Calculated properties

r2SCAN meta-GGA predicts that the cobalt germanide Co7Ge (space group Cmce, #64) has a density of 9.02 g/cc, a cohesion energy of 4.58 eV atom⁻¹ and a total density of states (TDOS) at E_F of 0.778 per eV per atom.

rVV10 gives orthorhombic diantimony triselenide a lowest zone-center optical phonon frequency (negative if imaginary) of 12.15 cm^-1.

r2SCAN+rVV10 gives CrSiSe3 (space group R-3, #148) an AFM–PM transition temperature T_N of 28 K, a T_MFA of 40 K, a Weiss temperature θ_W of -18 K, a width of the magnon spectrum of 7.3 meV, a maximum magnon propagation speed of 2.8 km s⁻¹ and a slowest magnon speed of 2.4 km s⁻¹.

r2SCAN meta-GGA gives intermetallic Cu2AuAl (space group I4/mmm, #139) a free-carrier plasma frequency of 7.41 eV, an rms electron group velocity at E_F of 10.4 ×10⁵ m/s, a ρ_0λ product of 9.81 ×10⁻¹⁶ Ω m², a plasma frequency along the direction where it is lowest of 6.26 eV, an ω_p,max of 7.93 eV and a ρλ along the most favorable axis of 8.99 ×10⁻¹⁶ Ω m².